First-principles data

Compound & Symmetry & Case & Method & Remark & Result \\
\hline
orthorhombic CdZn$_{4}$Se$_{4}$S & Imm2 & - & r2SCAN+SOC & - & intrinsic a-axis thermopower at 900 K -615 uV/K; intrinsic Seebeck coefficient along the b axis at 900 K -712 uV/K; undoped c-axis Seebeck coefficient at 900 K -653 uV/K \\
orthorhombic HfTaGa & Ima2 & - & r²SCAN & - & elastic constant C$_{11}$ 308 GPa; elastic constant C$_{12}$ 96.7 GPa; elastic constant C$_{13}$ 98.1 GPa; elastic constant C$_{22}$ 275 GPa; elastic constant C$_{23}$ 110 GPa; elastic constant C$_{33}$ 274 GPa \\
hexagonal YRu$_{3}$B$_{2}$ & P6/mmm & - & r²SCAN & - & abs. cross section per particle volume (small sphere in water, 400–700 nm) 17 μm²/μm³; abs. cross section per particle volume (small sphere in water, 700–1350 nm) 4.6 μm²/μm³ \\
InAl3(BO3)4 & R32 & holes & r2SCAN+SOC & The holes are so heavy that they may hop rather than move in bands, which the calculation assumes & Seebeck coefficient S at T = 600 K and doping concentration 1e+18 cm⁻³ 839 uV/K; Seebeck coefficient S at T = 600 K and doping concentration 1e+19 cm⁻³ 640 uV/K; Seebeck coefficient S at T = 600 K and doping concentration 1e+20 cm⁻³ 442 uV/K; Seebeck coefficient S at T = 600 K and doping concentration 1e+21 cm⁻³ 240 uV/K \\
YTiGe3 & P63/mmc & - & r²SCAN & - & E$_{form}$ -0.64 eV/atom \\
orthorhombic Mg$_{7}$Zn$_{3}$F$_{20}$ & Pmn2$_{1}$ & temperature: 300 & Boltzmann equation in r2SCAN & - & isotropic average of the lattice thermal conductivity at 300 K at the r2SCAN level 9.1 W/m-K; average phonon broadening relative to mode frequency at 300 K from the BTE with the r2SCAN functional 1.90 % \\
rhombohedral AuTaO$_{3}$ & R$\bar{3}$c & - & HSE06 & - & crystal density 11.63 g cm⁻³; average nearest-neighbor distance 2.076 angstrom; lattice parameter a 5.478 angstrom; lattice constant c 14.04 angstrom; average nearest-neighbor distance at the 3-coordinate Au site 2.388 angstrom \\
trigonal CsHgScF$_{6}$ & P312 & - & r²SCAN & - & energy above the convex hull 47 meV/atom; atomisation energy per atom 4.25 eV/atom; crystal density 4.32 g cm⁻³; formation energy per atom including spin-orbit coupling -3.084 eV/atom \\
CaIn4Zn2 & I4/mmm & - & PBEsol & - & E$_{form}$ -0.14 eV/atom \\
La2PdAu & P21/m & - & r²SCAN & - & mean atoms-in-molecules (AIM) basin volume for La 23.6 Å³; mean atoms-in-molecules (AIM) basin volume for Pd 28.5 Å³; mean atoms-in-molecules (AIM) basin volume for Au 31.1 Å³ \\
a-SrTiO$_{3}$ & - & oxygen-site sulfur, mean over sites & HSE06 & this method missed its lab check; a learned potential made the glass; only 1 of 6 sites gave a value & 0 → -1 charge transition level above the valence band top, atoms fixed in the relaxed structure of charge state 0 5.18 eV; vertical trap depth below the conduction band edge for q = 0 → -1 -0.21 eV \\
AgSb2TeS3 & R-3m & - & r2SCAN+rVV10 & - & E$_{form}$ -0.16 eV/atom \\
triclinic Fe$_{3}$F$_{8}$·2H$_{2}$O & P$\bar{1}$ & - & r2SCAN+U & - & bandgap pressure coefficient α$_{P}$ -40.2 meV/GPa; computed dE_g/d ln V 1.89 eV; computed direct-gap volume deformation potential a$_{V}$ 1.78 eV; logarithmic derivative of the magnetic moment with respect to volume 0.02; hydrostatic bulk modulus 47.0 GPa \\
monoclinic Pb$_{2}$RuBiO$_{6}$(001) & P2$_{1}$/c & 4.2 Å film & r²SCAN & not the ground state & largest atomic spin magnetic moment 0.170 μB \\
BaSr2In3 & P4/mmm & - & r²SCAN & - & principal EFG component V$_{zz}$ at the Ba site -3.14 ×10²¹ V/m²; EFG asymmetry parameter η at the Ba site 0.00; absolute value of eQV_zz/h at the barium nucleus 17.9 MHz; highest pure quadrupole resonance frequency of barium 8.95 MHz; principal EFG component V$_{zz}$ at the Sr site 0.44 ×10²¹ V/m²; EFG asymmetry parameter η at the Sr site 0.00 \\
monoclinic Pb(SeO$_{3}$)$_{2}$ & P2$_{1}$/c & - & r²SCAN & - & energy separation between the two highest valence bands 0.18 eV \\
monoclinic Rb$_{2}$NaCrI$_{6}$ & C2/m & - & r2SCAN+U+rVV10 & - & Rb 4p PDOS per atom integrated over occupied states 6.0; rubidium 4p band centre (filled states only, valence band top at zero) -10.21 eV; Cr 3d PDOS per atom integrated over occupied states 4.7; chromium 3d band centre (filled states only, valence band top at zero) -2.21 eV; I 5p PDOS per atom integrated over occupied states 5.5; iodine 5p band centre (filled states only, valence band top at zero) -1.42 eV \\
orthorhombic InCrFBrCl & Pmm2 & 2 + 2 superlattice & PBEsol & - & magnetic moment 0.80 μ_B/atom \\
Ti6Mn5Si & Pmmn & - & r²SCAN & - & bulk elastic modulus 123 GPa \\
I4/mmm Ca4As2O(001) on I41/amd HfSiO4(110) & - & - & r2SCAN+rVV10 & - & W$_{sep}$ 0.54 J m-2; shortest interatomic distance across the interface 2.36 angstrom; interface dipole barrier -0.14 eV \\
tetragonal VCoRhGe & I$\bar{4}$m2 & - & r²SCAN & - & average partial charge on vanadium by Bader partitioning 1.14 e; average partial charge on cobalt by Bader partitioning -0.18 e; average partial charge on rhodium by Bader partitioning -0.84 e; average partial charge on germanium by Bader partitioning -0.12 e \\
monoclinic C$_{8}$H$_{6}$Cl$_{2}$Cu$_{2}$N$_{4}$ & P2$_{1}$/c & - & r2SCAN+rVV10 & - & computed E$_{g}$^dir 0.89 eV \\
a-TeO$_{2}$ & - & oxygen-site nitrogen & HSE06 & this method missed its lab check; a learned potential made the glass & σ of the vertical level E − E$_{V}$ over sites, q = 0 → -1 0.18 eV; σ of the vertical level E − E$_{V}$ over sites, q = -1 → 0 0.22 eV \\
monoclinic Mg$_{3}$Al$_{2}$P$_{4}$ & C2/c & - & PBEsol & - & computed bandgap energy 1.15 eV \\
NbO$_{2}$ (101) (I4$_{1}$/a) on an Ag$_{2}$BaSnS$_{4}$ (001) (I222) substrate & - & - & r2SCAN+rVV10 & - & W$_{sep}$ 1.10 J m-2; shortest interatomic distance across the interface 2.33 angstrom; interface dipole barrier -0.972 eV \\
orthorhombic Cs$_{5}$Nb$_{2}$S$_{4}$Br$_{9}$ & Immm & neutral niobium self-interstitial, 40-atom cell & HSE06 & - & maximum host-atom displacement 1.749 angstrom \\
Pb2Sb2O4ICl & Amm2 & - & HSE06 & - & lattice parameter a 5.480 angstrom; cell parameter along the b axis 5.740 angstrom; lattice constant c 13.44 angstrom; crystal density 6.947 g cm⁻³; average nearest-neighbor distance 2.416 angstrom; average distance between Pb and its 4 nearest neighbours 2.544 angstrom \\
hexagonal NdCrGe$_{3}$ & P6$_{3}$/mmc & - & r²SCAN & - & average phonon frequency 155 cm^-1; Debye temperature from the mean phonon frequency 296 K; largest frequency gap in the phonon band structure 8 cm^-1; ZPE 28.7 meV/atom; constant-volume specific heat capacity at 298 K 0.286 kJ/(kg K) \\
orthorhombic HoPdGa & Pnma & - & r²SCAN & - & elastic constant C$_{44}$ 46.4 GPa; elastic constant C$_{55}$ 12.4 GPa; elastic constant C$_{66}$ 21.3 GPa \\
double perovskite Ba$_{2}$ScNbO$_{6}$ & Fm$\bar{3}$m & - & r²SCAN & - & V/N 14.0 A^3/atom \\
monoclinic BeAs$_{2}$ & C2/c & interstitial hydrogen atom & r2SCAN with HSE06 band edges & further charges may be stable & transition level ε(+/−) measured from the VBM 0.66 eV; transition level ε(+/−) measured down from the CBM 0.35 eV \\
cubic Sc$_{3}$TlB & Pm$\bar{3}$m & - & r²SCAN & - & principal EFG component V$_{zz}$ at the Sc site -10.4 ×10²¹ V/m²; EFG asymmetry parameter η at the Sc site 0.00; absolute value of eQV_zz/h at the scandium nucleus 55.3 MHz; highest pure quadrupole resonance frequency of scandium 11.9 MHz; principal EFG component V$_{zz}$ at the Tl site 0.00 ×10²¹ V/m²; principal EFG component V$_{zz}$ at the B site 0.00 ×10²¹ V/m² \\